With r2SCAN, we obtain for Sr2ZnIrO6 (#87) a volume of the conventional unit cell (20 atoms) of 247.0 Å³.

Calculations on FeNi5 (C2/m) with MACE-MPA-0 (machine-learned potential) yield a unit cell volume (12 atoms) of 133.0 Å³.

With r2SCAN, we obtain for YZr5Si5O20(PO4) (C222) a unit cell volume (Z = 4) of 1603 Å³.

Calculations on LaScGeN2O2 (P3m1) with MS-PBEl yield a unit-cell volume of 112.6 Å³, a number of atoms in the cell of 7 and a volume per atom of 16.08 Å³.